First-principles data

SnMgTe₂ (R-3m, #166) by DFT-LDA → cell volume V (hexagonal axes) 680.5 Å³, number of formula units Z 6
ScZn2In (Amm2) by r2SCAN meta-GGA → unit cell volume 294.1 Å³, number of atoms in the cell 16
NbZrSi₂Sb₂ (P4mm, #99) by DFT (PBEsol) → unit cell volume 112.8 Å³, number of formula units Z 1
AlGaAs₂ (P3m1, #156) by DFT (PBEsol) → unit-cell volume 91.28 Å³, number of formula units Z 1
bcc potassium by r2SCAN meta-GGA → unit cell volume 152.8 Å³, number of atoms in the cell 2
Sr₄PbO₅ (C2/m, #12) by PET-MAD-S 1.6 (machine-learned potential) → conventional cell volume (Z = 2) 345.3 Å³
cubic magnesium germanide by PET-OMat-S (machine-learned potential) → cell volume V (12 atoms) 263.5 Å³
Sr3Cd4Si2 (C2/m) by PET-MAD-S 1.6 (machine-learned potential) → volume of the unit cell 495.1 Å³, number of atoms in the cell 18
Cu₂TaAg (P-6m2, #187) by r2SCAN+SOC → unit-cell volume 59.86 Å³, number of atoms in the cell 4, volume per atom 14.96 Å³
In₄Rh₄La₃ (Immm, #71) by r2SCAN meta-GGA → unit cell volume (22 atoms) 495.9 Å³
tribarium tungstate (Fm-3m, #225) by vdW-DF → volume of the conventional unit cell 736.9 Å³, number of formula units Z 4
Zn₈Fe₄NO₃₂P₇ (P1, #1) by r2SCAN+U → cell volume (52 atoms) 618.3 Å³
Al₃ZnSr₂ (Cm, #8) by r2SCAN meta-GGA → unit-cell volume 295.9 Å³, number of formula units Z 2
Ga₂GeSiSe₂ (R3m, #160) by r2SCAN+rVV10 → unit-cell volume (hexagonal axes) 424.4 Å³, number of formula units Z 3
YPo (Fm-3m, #225) by HSE06 hybrid DFT → cell volume (8 atoms) 251.1 Å³
GaScBa₂O₄F₂ (I4/mmm, #139) by DFT-LDA → volume of the unit cell 261.1 Å³, number of formula units Z 2
MoTa₃C₄ (Pm-3m, #221) by r2SCAN meta-GGA → volume of the conventional unit cell 87.77 Å³, number of atoms in the cell 8, volume per atom 10.97 Å³
TiLi₁₁P₅ (Cm, #8) by r2SCAN meta-GGA → cell volume V 521.9 Å³, number of atoms in the cell 34, volume per atom 15.35 Å³
PtMnI₆ (P-31m, #162) by r2SCAN+U+rVV10 → volume of the unit cell 291.3 Å³, number of formula units Z 1
Ir₂HgO₆ (C2/m, #12) by r2SCAN meta-GGA → unit cell volume 229.1 Å³, number of formula units Z 2
SnCoCuPd (P3m1, #156) by vdW-DF-C09 → cell volume V 63.80 Å³, number of atoms in the cell 4
AgLa₂Mg (Fm-3m, #225) by r2SCAN meta-GGA → unit-cell volume (16 atoms) 475.2 Å³
beta-RuTa by DFT (PBE) → unit cell volume 31.96 Å³, number of formula units Z 1
CdRuSr₂O₆ (C2/m, #12) by DFT (PBEsol) → conventional cell volume 264.7 Å³, number of atoms in the cell 20, volume per atom 13.24 Å³
AgCaLiC₄ (P1, #1) by r2SCAN meta-GGA → unit cell volume (7 atoms) 108.0 Å³
Mo₃Nb₂Ta (P4/mmm, #123) by PET-OMAD-S (machine-learned potential) → volume of the unit cell 97.78 Å³, number of atoms in the cell 6
Ga₂CuCo₂Ge (Cmmm, #65) by r2SCAN meta-GGA → cell volume 169.9 Å³, number of formula units Z 2
rock-salt NaCl (Fm-3m) by DFT-LDA → cell volume 164.3 Å³, number of atoms in the cell 8
AuRh₄Mn (P-1, #2) by SevenNet-l3i5 (machine-learned potential) → volume of the conventional unit cell 88.22 Å³, number of atoms in the cell 6
hafnium nitride bromide (P4/nmm, #129) by DFT (PBEsol) → volume of the unit cell (6 atoms) 116.2 Å³
Cr3Si (Pm-3n) by vdW-DF3-opt2 → cell volume 90.32 Å³, number of formula units Z 2, volume per atom 11.29 Å³
Ga₂TeSe (Pm, #6) by DFT-LDA → unit-cell volume 212.4 Å³, number of formula units Z 2, volume per atom 26.55 Å³